DFT results

Task: estimate the WC result for rhombohedral silver thallium bismuth chloride Ag₂TlBiCl₆ [R3, No. 146] ((0001) biaxial strain, ε = +2%).
Answer: calculated min. direct gap 2.509 eV

Task: estimate the r2SCAN+rVV10 result for CdI2-type tin diselenide (600 K).
Answer: lattice thermal conductivity κL 3.4 W/m-K, isotopically pure κph 3.4 W/m-K, lattice thermal conductivity including grain-boundary scattering (100 nm grains) 2.6 W/m-K, phonon thermal diffusivity 2.2 mm²/s, CV/V 1.56 MJ/(m³ K) and anharmonic phonon linewidth as a percentage of phonon frequency (weighted by heat capacity) 3.4

Task: estimate the r2SCAN meta-GGA result for triclinic yttrium zirconium oxide Y₄Zr₃O₁₂ [P1, No. 1] (600 K).
Answer: median heat-carrier MFP 12 nm, κ-weighted median phonon speed 3.8 km s⁻¹ and median relaxation time τ of the heat carriers 2.6 ps

Q: What does r2SCAN meta-GGA give for the (100) face of monoclinic lanthanum hafnium fluoride LaHfF₇ [P2₁/c, No. 14]?
A: The surface energy σ is 0.31 J/m².

Task: estimate the r2SCAN+rVV10 result for amorphous SiZrBOx (Si:Zr:B = 56:23:21) (remark: a learned potential made the glass).
Answer: average Born effective charge of B 2.30 e, average Born effective charge of O -1.80 e, average Born effective charge of Si 3.41 e and average Born effective charge of Zr 4.39 e

Task: estimate the r2SCAN meta-GGA result for orthorhombic Mg-Zn-Ga compound MgZn₅Ga₂ [Immm, No. 71].
Answer: principal component of the electric field gradient at the magnesium site 0.73 ×10²¹ V/m², EFG asymmetry (Mg) 0.27, Mg quadrupolar coupling magnitude 3.52 MHz, highest-frequency Mg NQR line 1.04 MHz, principal component of the electric field gradient at the gallium site -3.71 ×10²¹ V/m² and EFG asymmetry (Ga) 0.76

Task: estimate the r2SCAN meta-GGA result for tetragonal Na₂CaMn₂GeV₂O₁₂ [I4₁/acd, No. 142].
Answer: heat of formation -2.42 eV atom⁻¹

Q: What does r2SCAN with HSE06 band edges give for Cl on S's site in CoAsS [Pmn21] (in the growth that favours it most) (remark: further charges may be stable)?
A: The energy of formation for net charge +1 with the electron chemical potential at the VBM is 1.16 eV and the energy of formation for net charge 0 with the electron chemical potential at the VBM is 1.95 eV.

Q: What does r2SCAN meta-GGA give for tetragonal La-Rh-Cu-Sn compound LaRhCuSn₂ [P4/nmm, No. 129]?
A: The CIE 1976 lightness is 74, the redness (a*) is -2, the yellowness (b*) is 7 and the C*ab is 7.

Q: What does r2SCAN meta-GGA give for tetragonal Hf-Ti-Rh compound HfTi₂Rh₃ [P4/mmm, No. 123]?
A: The DOS at the Fermi level is 0.74 per eV per atom.

Task: estimate the HSEsol result for tetragonal BaSrCa₄P₂Bi₂ [P4mm, No. 99] (P4mm configuration, 0% heteroatomic pairs) (remark: doubtful: it includes the strain energy of another functional's geometry).
Answer: relative energy vs. I4mm ordering -2.300 meV atom⁻¹

Q: What does HSEsol give for orthorhombic Hf-Co compound HfCo₅ [Cmmm, No. 65]?
A: The magnetic moment is 1.21 μB/atom.

Q: What does r2SCAN meta-GGA give for monoclinic barium actinium rhodium oxide Ba₂AcRhO₆ [C2/m, No. 12]?
A: The magnetic ordering (Curie) temperature is 149 K, the mean-field transition temperature TMF is 186 K, the TCW is 186 K and the width of the magnon spectrum is 66 meV.

Task: estimate the r2SCAN with HSE06 band edges result for Hᵢ in orthorhombic barium titanium oxide Ba₃Ti₂O₇ [Fmm2, No. 42] (under the most favorable growth conditions for the defect).
Answer: energy of formation for net charge +1 with the electron chemical potential at the VBM -1.58 eV and energy of formation for net charge -1 with the electron chemical potential at the VBM 4.98 eV

Task: estimate the SOGGA result for tetragonal copper arsenide Cu₄As [I4/m, No. 87].
Answer: volume 12.2 A^3/atom

Q: What does PBEsol+SOC give for orthorhombic lithium manganese bromide Li₂MnBr₄ [Cmmm, No. 65]?
A: The maximum site-projected spin moment is 4.389 μ_B and the magnitude of the largest atomic orbital magnetic moment is 0.011 μ_B.